| Crystal | Symmetry | System | Method | Remark | Result |
|---|---|---|---|---|---|
| MnTeMoO6 | - | sheet | HSE06 | - | calculated maximum bandgap in the neighbourhood of the Fermi energy 2.664 eV; calculated ε(lowest unoccupied) − ε(highest occupied) 2.664 eV; highest spin magnetic moment among all atomic sites 4.370 μ_B |
| Nb4Mo3Mn | P4/mmm, No. 123 | - | r²SCAN | - | electron occupation of the 4d subshell per niobium atom 4.2; EF-referenced center of mass of the occupied Nb 4d partial DOS -2.17 eV; electron occupation of the 4d subshell per molybdenum atom 5.3; EF-referenced center of mass of the occupied Mo 4d partial DOS -2.05 eV; electron occupation of the 3d subshell per manganese atom 5.7; EF-referenced center of mass of the occupied Mn 3d partial DOS -2.18 eV |
| ordered Sr0.5Ca0.5IrN | P-4m2, No. 115 | - | r²SCAN | - | interband imaginary permittivity ε″ at 0.5 eV 31; interband imaginary permittivity ε″ at 0.75 eV 23; interband imaginary permittivity ε″ at 1 eV 14; interband imaginary permittivity ε″ at 1.25 eV 11; interband imaginary permittivity ε″ at 1.5 eV 7.8; interband imaginary permittivity ε″ at 2 eV 4.0 |
| Sr2Cu2S3 | C2/m, No. 12 | - | HSE06 + spin-orbit coupling | - | electrical conductivity per relaxation time σ/τ of the undoped material at 900 K 9.3e-05 ×10¹⁸ per Ω m s |
| BaMgAu2Sn | I-4m2, No. 119 | - | r²SCAN | - | NN Au–Sn separation 2.79 angstrom; NN Mg–Au separation 2.79 angstrom; NN Ba–Au separation 3.57 angstrom |
| ScRhGa2 | Cmcm, No. 63 | - | r²SCAN | metallic, and in good metals electrons carry most of the heat | ratio of bulk modulus to shear modulus 3.90; speed of longitudinal sound waves 4.81 km/s; sound velocity vT (shear mode) 2.10 km/s; Debye-averaged speed of sound 2.37 km/s; θD 278 K; glass limit of κ_lat 0.77 W/m-K |
| FeBO3 | Pnma | - | r2SCAN+U | - | first moment of the normalized iron partial phonon density of states 240 cm⁻¹; first moment of the normalized boron partial phonon density of states 877 cm⁻¹; first moment of the normalized oxygen partial phonon density of states 517 cm⁻¹ |
| CsFeHfS3 | P-1, No. 2 | - | r2SCAN shifted to the HSE06 gap | - | index of refraction at 589 nm along a principal axis tilted 27° from b 2.40; n(589 nm) at 59° from c 2.89; principal refractive index at 589 nm (29° from a) 3.28 |